{"compound": "Zn2CdMgSe4", "space_group": "I-42m, no. 121", "system": "magnesium vacancy (V_Mg), growth conditions giving the lowest defect formation energy", "method": "r²SCAN+rVV10 with HSE06 band edges", "remark": "further charges may be stable", "formation energy with the Fermi level at midgap [eV]": 1.48}
{"compound": "CrTlCs2F6", "space_group": "Fm-3m, no. 225", "method": "r²SCAN+rVV10", "net magnetic moment μ [Bohr magnetons per atom]": 0.30}